Simulation summary

A substitutional Li impurity at the Zn site in Zn$_4$V$_2$O$_9$ in P2$_1$, No. 4 (2a (0.26, 0.38, 0.74)) was studied in r2SCAN with HSE06 band edges, where its emission width at 300 K (electron capture at charge 0) equals 0.59 eV.
Within r2SCAN with HSE06 band edges, a substitutional F impurity at the O site in barium pentatitanate in P2$_1$/c, No. 14 (crystallographic site 4e, x/a = 0.21, y/b = 0.57, z/c = 0.67) (remark: further charges may be stable) is found to have an emission width at 300 K (hole capture at charge 0) of 0.65 eV.
Within r2SCAN with HSE06 band edges, a substitutional In impurity at the Sn site in thoreaulite (SnTa$_2$O$_6$) is found to have an emission width at 300 K (electron capture at charge 0) of 0.53 eV.
A missing O atom in Mg$_6$GeO$_8$ in Fm-3m, No. 225 (crystallographic site 24e, x/a = 0.23, y/b = 0, z/c = 0) was studied in r2SCAN with HSE06 band edges (remark: further charges may be stable), where its emission width at 300 K (electron capture at charge +2) equals 0.75 eV.
Within r2SCAN with HSE06 band edges, Lu vacancy in LuY3O6 in C2 (site 2a at 0 0.5 0) is found to have an emission width at 300 K (electron capture at charge -2) of 0.63 eV.
A substitutional F impurity at the Se site in Mg$_3$ZnSe$_4$ in P-43m, No. 215 was studied in r2SCAN+rVV10 with HSE06 band edges (remark: further charges may be stable), where its emission width at 300 K (hole capture at charge -1) equals 0.57 eV.
Within r2SCAN+rVV10 with HSE06 band edges, a substitutional F impurity at the O site in potassium μ-oxo-bis(pentachlororuthenate(IV)) in I4/mmm, No. 139 is found to have an emission width at 300 K (hole capture at charge 0) of 0.26 eV.
A substitutional F impurity at the S site in KNbS$_2$ in P6$_3$/mmc, No. 194 was studied in r2SCAN with HSE06 band edges, where its emission width at 300 K (electron capture at charge +1) equals 0.37 eV.
An As antisite on the Al site in AgAl$_3$As$_2$Se$_2$ in P-4m2, No. 115 (crystallographic site 1d, (x, y, z) = (0, 0, 0.5)) was studied in r2SCAN with HSE06 band edges (remark: further charges may be stable), where its emission width at 300 K (electron capture at charge +1) equals 0.25 eV.
A substitutional La impurity at the Ti site in tetragonal barium titanate was studied in r2SCAN with HSE06 band edges (remark: further charges may be stable; By its imaginary polar vibration the perfect crystal would distort at 0 K, and these numbers are for the undistorted form), where its emission width at 300 K (electron capture at charge 0) equals 0.65 eV.
A Se antisite on the S site in Mg$_2$SeS in P3m1, No. 156 was studied in r2SCAN with HSE06 band edges (remark: Its formation energy is below zero at every Fermi level, so either the crystal takes up this defect in bulk, or a competing phase that would limit it isn't listed), where its emission width at 300 K (electron capture at charge +1) equals 0.65 eV.
A substitutional Cr impurity at the Al site in Al$_7$BN$_8$ in Cm, No. 8 (Wyck. 4b, frac. coords. 0.34 0.24 0.17) was studied in HSE06, where its emission width at 300 K (electron capture at charge +1) equals 0.73 eV.
Within r2SCAN with HSE06 band edges, interstitial Fe in MgO in Fm-3m (remark: further charges may be stable) is found to have an emission width at 300 K (hole capture at charge +1) of 0.79 eV.
Eu on Ba's site in rock-salt BaS in Fm-3m was studied in r2SCAN+rVV10 with HSE06 band edges (remark: further charges may be stable), where its emission width at 300 K (electron capture at charge +1) equals 0.37 eV.
Within r2SCAN with HSE06 band edges, a missing O atom in tetragonal Sr$_2$CaWO$_6$ (crystallographic site 4e, x/a = 0, y/b = 0, z/c = 0.27) (remark: further charges may be stable; The perfect crystal gains by a distortion that a defect or a carrier set off in another calculation, so it is probably unstable at 0 K, and these numbers are for the undistorted form) is found to have an emission width at 300 K (hole capture at charge +1) of 0.67 eV.
Within HSE06, a substitutional Ta impurity at the Al site in sapphire (alumina) is found to have an emission width at 300 K (hole capture at charge +1) of 0.80 eV.
A missing Ba atom in rhombohedral barium cyanamide was studied in r2SCAN with HSE06 band edges (remark: further charges may be stable; By its imaginary polar vibration the perfect crystal would distort at 0 K, and these numbers are for the undistorted form), where its emission width at 300 K (electron capture at charge -1) equals 0.55 eV.
Within r2SCAN with HSE06 band edges, F on S's site in AgAlSeS in Cc is found to have an emission width at 300 K (hole capture at charge -1) of 0.38 eV.
Within r2SCAN with HSE06 band edges, a substitutional Sn impurity at the In site in InTa(PO$_4$)$_2$(SO$_4$) in Cc, No. 9 is found to have an emission width at 300 K (hole capture at charge 0) of 0.82 eV.
Hf vacancy in 1T-HfS2 in P-3m1 was studied in r2SCAN+rVV10 with HSE06 band edges, where its emission width at 300 K (electron capture at charge -1) equals 0.32 eV.
Within r2SCAN with HSE06 band edges, an Al antisite on the C site in rhombohedral aluminum carbide (3a (0, 0, 0)) (remark: further charges may be stable) is found to have an emission width at 300 K (hole capture at charge -1) of 0.45 eV.
A Ge antisite on the Se site in Sc$_2$GeSe$_4$ in Fd-3m, No. 227 was studied in r2SCAN+rVV10 with HSE06 band edges, where its emission width at 300 K (hole capture at charge -2) equals 0.20 eV.
A substitutional Cl impurity at the O site in MgTe$_2$O$_5$ in Pbcn, No. 60 (on the 8d position, fractional coordinates 0.19, 0.21, 0.18) was studied in r2SCAN with HSE06 band edges, where its emission width at 300 K (hole capture at charge -1) equals 0.58 eV.
Within r2SCAN with HSE06 band edges, a substitutional Sc impurity at the Hf site in antipolar orthorhombic hafnium oxide is found to have an emission width at 300 K (electron capture at charge 0) of 0.65 eV.
F on I's site in RhTe6I3 in R-3c was studied in r2SCAN+rVV10 with HSE06 band edges, where its emission width at 300 K (hole capture at charge -2) equals 0.32 eV.
A S antisite on the Bi site in BiInS$_3$ in Pnma, No. 62 was studied in r2SCAN+rVV10 with HSE06 band edges (remark: further charges may be stable), where its emission width at 300 K (hole capture at charge -1) equals 0.34 eV.
A substitutional In impurity at the Sn site in β-tin tetraborate was studied in r2SCAN with HSE06 band edges, where its emission width at 300 K (electron capture at charge 0) equals 0.77 eV.
Within r2SCAN with HSE06 band edges, a missing Al atom in tricalcium aluminate in I4/mmm, No. 139 is found to have an emission width at 300 K (electron capture at charge -2) of 0.76 eV.
Within r2SCAN with HSE06 band edges, F vacancy in Rb2NaHoF6 in I4/m (site 4e at 0 0 0.26) is found to have an emission width at 300 K (hole capture at charge 0) of 0.73 eV.
Sn on Ti's site in Pb2ZrTiO6 in R3m was studied in DD-RSH-CAM, where its emission width at 300 K (electron capture at charge +1) equals 0.57 eV.